According to r2SCAN+rVV10, TbHTe (space group P6̄m2) has a formation enthalpy of -1.40 eV/atom. According to r2SCAN, RbH2IBr2 (space group Cm) has a formation enthalpy of -0.77 eV/atom. At the r2SCAN level, MoCo3B2 (space group P6/mmm) shows a formation enthalpy of -0.07 eV/atom. At the r2SCAN level, Cu₅Zn₄Ga (space group P4/mmm) shows a formation enthalpy of -0.09 eV/atom. At the r2SCAN+rVV10 level, Ti2NbAl (space group Cmcm) shows a formation enthalpy of -0.30 eV/atom. According to r2SCAN, Y₃PdC (space group Cmcm) has a formation enthalpy of -0.54 eV/atom. According to r2SCAN+rVV10, KAuBr₂ (space group I4/mcm) has a formation enthalpy of -1.02 eV/atom. At the r2SCAN level, BeSiO₃ (space group Pbcm) shows a formation enthalpy of -2.99 eV/atom. At the r2SCAN+rVV10 level, NaZn₂AlSe₄ (space group R3̄m) shows a formation enthalpy of -0.98 eV/atom. According to r2SCAN, ThFeP₂ (space group Cccm) (spin-unpolarized) has a formation enthalpy of -0.88 eV/atom. According to HSE06, orthorhombic LaGaO3 (space group Pnma) has a formation enthalpy of -2.80 eV/atom. According to MACE-MPA-0 (machine-learned potential), CaB6 (space group Pm-3m) has a formation enthalpy of -0.42 eV/atom. In the lab, CaB6 (Pm-3m) shows a formation enthalpy of -28.6 kcal/mol, or -0.177 eV/atom (298 K).